DFT results

[PBEsol + SOC] TiW intermetallic (Amm2, #38): Tc (μ* = 0.10) = 4.9 K, Tc (μ* = 0.16) = 2.1 K
[r2SCAN meta-GGA] NiGaSn intermetallic (F-43m, #216): Tc (μ* = 0.10) = 0.24 K, Tc (μ* = 0.16) = 0.00 K
[PBEsol + SOC] hafnium zirconium boride HfZr2B6 (P6/mmm, #191): Tc (μ* = 0.10) = 0.00 K, Tc (μ* = 0.16) = 0.00 K
[PBEsol + SOC] BaCuSn2 (Cmcm): Tc (μ* = 0.10) = 0.87 K, Tc (μ* = 0.16) = 0.23 K
[PBEsol + SOC] HfRuIrIn intermetallic (F-43m, #216): Tc (μ* = 0.10) = 0.00 K, Tc (μ* = 0.16) = 0.00 K